{"compound": "Sc8C3O", "space_group": "R-3m", "system": "substitutional Mo on the Sc site (next to 3 C), 1 in 16", "method": "OFR2", "electronic density of states near the Fermi level (within about 0.4 eV) [states/eV per atom]": 0.648}